r²SCAN, for the best-conducting or the mean polarisation gives CaLa3Rh8 (R3m) (remark: above a zero of ε1 at 0.57 eV that is too damped to count) a lowest plasmon energy for the most conductive or the average polarisation of 10.20 eV.
r²SCAN, for the best-conducting or the mean polarisation predicts that TaGe2 (P6222) (wavelength: 633, thickness: 10) (remark: above a zero of ε1 at 0.74 eV that is too damped to count) has a lowest plasmon energy for the most conductive or the average polarisation of 19.71 eV.
PBEsol, for the best-conducting or the mean polarisation gives Ca₃Zn (Cmcm) (wavelength: 555, thickness: 10) (remark: above a zero of ε1 at 3.40 eV that is too damped to count) a lowest plasmon energy for the most conductive or the average polarisation of 9.43 eV.
r²SCAN, for the best-conducting or the mean polarisation gives SnTe₂ (P3̄m1) (remark: above a zero of ε1 at 0.86 eV that is too damped to count) a lowest plasmon energy for the most conductive or the average polarisation of 5.95 eV.
r²SCAN, for the best-conducting or the mean polarisation gives TmCo₂Ga₃ (Cmcm) (remark: above a zero of ε1 at 0.32 eV that is too damped to count) a lowest plasmon energy for the most conductive or the average polarisation of 14.99 eV.